First-principles data

tetragonal Nb5Se2 (I4/mmm) by HSE06+D3(BJ) -> calculated band gap 0.00 eV
orthorhombic Cl6Cs2GaTi (Immm) by DFT-HSE06 -> calculated band gap 2.78 eV